Simulation summary

tetragonal Zn2Ba2AsSbF2 (P4mm, tetragonal) / r2SCAN+SOC / cell volume (8 atoms) 182.4 Å³ / volume per atom 22.80 Å³
monoclinic ordered MgHfAs0.5P1.5 (Pm, monoclinic) / HSE06 / unit cell volume (8 atoms) 153.2 Å³ / volume per atom 19.15 Å³
Mo8Al3B (P422) / MACE-MPA-0 (machine-learned potential) / volume of the unit cell 173.5 Å³ / number of atoms in the cell 12
C14 Laves phase Re2Zr / r²SCAN / volume of the unit cell 208.4 Å³ / number of formula units Z 4
cubic CaSO4 (F-43m, cubic) / PBE+D4 / volume of the conventional unit cell 626.0 Å³ / number of formula units Z 4
monoclinic Sn3Pb3S3TeSe2 (Cm, monoclinic) / SevenNet-0 (machine-learned potential) / volume of the conventional unit cell (24 atoms) 684.4 Å³
tetragonal TiSnSr2O6 (I4/m, tetragonal) / PET-MAD-S 1.6+D3(BJ) (machine-learned potential) / unit-cell volume (20 atoms) 249.6 Å³ / volume per atom 12.48 Å³
rhombohedral Zr3Hf2N5 (R-3m, rhombohedral) / PBEsol / unit cell volume (hexagonal axes) 348.6 Å³ / number of formula units Z 3
hexagonal MoAsI (P-6m2, hexagonal) / rev-vdW-DF2 / unit cell volume 129.7 Å³ / number of atoms in the cell 6
cubic ordered Sn0.5Ge0.5 (Fm-3m, cubic) / LDA / unit cell volume (8 atoms) 180.1 Å³ / volume per atom 22.51 Å³
BaIn2Al2 (I4/mmm) / r²SCAN / unit cell volume 267.4 Å³ / number of formula units Z 2
rhombohedral Hg5SeTe4 (R3m, rhombohedral) / PET-OMat-S (machine-learned potential) / cell volume (hexagonal axes) 1073 Å³ / number of formula units Z 3